Task: estimate the r²SCAN+rVV10 result for C<sub>12</sub>H<sub>13</sub>BrO<sub>3</sub> (P2<sub>1</sub>).
Answer: electric field gradient V<sub>zz</sub> at Br 73.0 ×10²¹ V/m², bromine electric field gradient (EFG) asymmetry parameter 0.09, Br quadrupolar coupling magnitude 545 MHz and position of the highest-frequency peak in the bromine NQR spectrum 273 MHz

Q: What does rVV10 give for C<sub>52</sub>H<sub>46</sub>O<sub>4</sub> (P-1) (pressurized to 3 GPa) (remark: without LO-TO splitting)?
A: The highest-frequency Γ mode without LO–TO splitting is 3205 cm-1.